{"compound": "Fr1 S2 Y1", "space_group": "P6_3/mmc", "method": "PBEsol", "calculated band-gap energy [eV]": 1.9}